Simulation summary

formula & symmetry & functional & result \\
\hline
Ca3BiTe & Cmce, No. 64 & r2SCAN+rVV10 & E(VB) − E(VB−1) 0.60 eV \\
FeNi2Rh9 & P4/mmm, No. 123 & DFT-r2SCAN & Fe 3d contribution to N(E_F) in states per eV per Fe atom 0.36; Ni 3d contribution to N(E_F) in states per eV per Ni atom 0.88; Rh 4d contribution to N(E_F) in states per eV per Rh atom 0.92 \\